First-principles data

crystal & symmetry & functional & size of the Br NMR quadrupolar coupling C$_Q$ [MHz] & highest Br NQR frequency [MHz] \\
\hline
Br6 Cd1 Rb1 Sb1 & P312, No. 149 & r²SCAN+rVV10 & 149 & 83.0 \\